Computed values

Crystal	Space group	Functional	Result
La12ScIn3	P4/mmm	r2SCAN meta-GGA	energy above hull (E_hull) 22 meV per atom; cohesive energy (E_coh) 3.92 eV per atom; electronic density of states at the Fermi level N(EF) 1.19 per eV per atom; band-structure Sommerfeld coefficient γ_band 45.0 mJ/(mol K²); calculated density 6.42 g/cm3
RuRh2Ga3	P4/mmm	r2SCAN meta-GGA	energy above hull (E_hull) 12 meV per atom; cohesive energy (E_coh) 4.91 eV per atom; electronic density of states at the Fermi level N(EF) 0.27 per eV per atom; band-structure Sommerfeld coefficient γ_band 3.78 mJ/(mol K²); calculated density 10.59 g/cm3
YMnFe	Imma	r2SCAN meta-GGA	energy above hull (E_hull) 120 meV per atom; cohesive energy (E_coh) 3.94 eV per atom; electronic density of states at the Fermi level N(EF) 1.20 per eV per atom; band-structure Sommerfeld coefficient γ_band 8.46 mJ/(mol K²); calculated density 6.02 g/cm3
YbZn13	Fm-3c	r2SCAN meta-GGA	energy above hull (E_hull) 0.0 meV per atom; cohesive energy (E_coh) 1.70 eV per atom; electronic density of states at the Fermi level N(EF) 0.17 per eV per atom; band-structure Sommerfeld coefficient γ_band 5.6 mJ/(mol K²); calculated density 7.88 g/cm3; formation energy per atom including spin-orbit coupling -0.186 eV per atom
TaCoNiRh	Pmmm	r2SCAN meta-GGA	energy above hull (E_hull) 12 meV per atom; cohesive energy (E_coh) 6.06 eV per atom; electronic density of states at the Fermi level N(EF) 0.28 per eV per atom; band-structure Sommerfeld coefficient γ_band 2.64 mJ/(mol K²); calculated density 12.97 g/cm3; formation energy per atom including spin-orbit coupling -0.367 eV per atom
Pr5Sn3	P63/mcm	r2SCAN meta-GGA	energy above hull (E_hull) 0.0 meV per atom; electronic density of states at the Fermi level N(EF) 0.72 per eV per atom; band-structure Sommerfeld coefficient γ_band 13.52 mJ/(mol K²); calculated density 6.67 g/cm3; non-4f contribution to the total magnetic moment 0.69 μB per formula unit; formation energy per atom including spin-orbit coupling -0.804 eV per atom
Y2Pt3Ge	R-3m	r2SCAN meta-GGA	energy above hull (E_hull) 107 meV per atom; cohesive energy (E_coh) 5.98 eV per atom; electronic density of states at the Fermi level N(EF) 0.33 per eV per atom; band-structure Sommerfeld coefficient γ_band 4.74 mJ/(mol K²); calculated density 12.53 g/cm3; formation energy per atom including spin-orbit coupling -1.102 eV per atom
NiCu	C2/m	r2SCAN meta-GGA	energy above hull (E_hull) 65 meV per atom; cohesive energy (E_coh) 4.21 eV per atom; electronic density of states at the Fermi level N(EF) 0.60 per eV per atom; band-structure Sommerfeld coefficient γ_band 2.82 mJ/(mol K²); calculated density 9.30 g/cm3